crystal & symmetry & method & result \\
\hline
YScAl2N4 & P2/m & DFT-LDA & theoretical band-gap energy 0.5 eV \\
tetragonal gadolinium cobalt germanide (GdCoGe3) & I4mm & r2SCAN meta-GGA & volume per atom 18 Å³/atom \\
tetragonal O4P3V & P4/n & r2SCAN+U & maximum local moment m_max 1.46 Bohr magnetons; saturation magnetisation μ_0M_s 0.00 T; magnetic energy difference ΔE = E_other − EFM (lowest-energy other order) -8 meV per magnetic atom \\
Rh12Te5 & I4/m & r2SCAN meta-GGA & formation energy -0.1 eV per atom \\